DFT results

* Cd₄S₃Te [#8]: LDA volume of the conventional unit cell 420.9 Å³, number of formula units Z 2
* PbSi₇C₈ [#216]: GFN1-xTB (tight binding) volume of the conventional unit cell (Z = 4) 759.2 Å³
* anatase titanium dioxide: PBEsol volume of the conventional unit cell (Z = 4) 135.4 Å³, volume per atom 11.28 Å³
* BC8 germanium: PBE volume of the conventional unit cell (16 atoms) 357.1 Å³
* RbGeCl₃ (rubidium germanium chloride) [#148]: HSE06 (remark: doubtful: two programs disagree under PBEsol) volume of the conventional unit cell (hexagonal axes, Z = 6) 1178 Å³
* Ba2RhVO6 [Fm-3m]: PET-OMAD-S (machine-learned potential) volume of the conventional unit cell 487.8 Å³, number of atoms in the cell 40
* AgGaTe₂ (silver gallium telluride) [#122]: RPBE volume of the conventional unit cell (Z = 4) 528.6 Å³
* RuNiAl₃ [#107]: PET-OMat-S (machine-learned potential) volume of the conventional unit cell 133.2 Å³, number of formula units Z 2
* Sc4ZnCdGa2 [P4/mmm]: r2SCAN volume of the conventional unit cell (8 atoms) 155.2 Å³
* Y₆CP₂S₃ [#12]: MACE-MPA-0 (machine-learned potential) volume of the conventional unit cell 507.4 Å³, number of formula units Z 2
* BaWO₄ (barium tungstate) [#63]: OFR2 volume of the conventional unit cell 335.0 Å³, number of atoms in the cell 24
* LuHfNbAl [#25]: PET-OMat-S (machine-learned potential) volume of the conventional unit cell 84.27 Å³, number of formula units Z 1